DFT results

Compound  Space group  Functional  Result
V2O4(SeO3)  P2_12_12_1  DFT (r2SCAN)  conventional cell volume 660.0 Å³; number of atoms in the cell 40; volume per atom 16.50 Å³
Mn2Pd8Sn  C2/m  DFT (r2SCAN)  volume of the unit cell 336.8 Å³; number of atoms in the cell 22; volume per atom 15.31 Å³
sodium tetratitanate (Na2Ti4O9)  P-1  r2SCAN+rVV10  unit cell volume (Z = 1) 174.5 Å³; volume per atom 11.63 Å³
Mo2GaB  P63/mmc  DFT-PBEsol  unit cell volume 106.5 Å³; number of atoms in the cell 8